First-principles data

With DFT (r2SCAN), we obtain for CeCdAsN [P4/nmm] a 5d-projected electron count per Ce site in the occupied bands of 1.7, a VBM-referenced center of mass of the occupied Ce 5d partial DOS of -3.24 eV, a 4f-projected electron count per Ce site in the occupied bands of 1.0, a VBM-referenced center of mass of the occupied Ce 4f partial DOS of -1.81 eV, a 4d-projected electron count per Cd site in the occupied bands of 10 and a VBM-referenced center of mass of the occupied Cd 4d partial DOS of -9.39 eV.
Calculations on NaEuTiNbO6F [Imma] with DFT (r2SCAN) yield a principal EFG component V_zz at the F site of 1.02 ×10²¹ V/m² and a F quadrupolar asymmetry parameter η_Q of 0.78.
With DFT (r2SCAN), we obtain for RuO(PO4) [C2/c] a magnetic moment of 0.00 μB/atom.
Calculations on BaGdCuFeO5 [P4mm] with r²SCAN+U yield a magnetic moment of 0.00 μB/atom.
With PET-OMat-S (machine-learned potential), we obtain for WPtAg [P4/nmm] (-1.2% biaxial strain in the (001) plane) a lowest zone-center optical phonon frequency (negative if imaginary) of 40.29 cm-1.
With DFT (r2SCAN), we obtain for Y6SbAs2S3 [C2/m] an average Bader volume per Y atom of 15.8 Å^3, an average Bader volume per Sb atom of 37.9 Å^3, an average Bader volume per As atom of 33.0 Å^3 and an average Bader volume per S atom of 29.0 Å^3.
Calculations on Ba2Ni2SnSbGe4 [Amm2] (using the Ba2Pt2SnSbGe4 cell parameters) with PBEsol+DMFT yield a theoretical energy gap of 0.00 eV.
Calculations on BiZnO2F [P4mm] with DFT (r2SCAN) yield a principal EFG component V_zz at the Bi site of -32.9 ×10²¹ V/m², a Bi quadrupolar asymmetry parameter η_Q of 0.00, a Bi NQCC (absolute value) of 336 MHz, a highest Bi NQR frequency of 55.9 MHz, a principal EFG component V_zz at the Zn site of 3.01 ×10²¹ V/m² and a Zn quadrupolar asymmetry parameter η_Q of 0.00.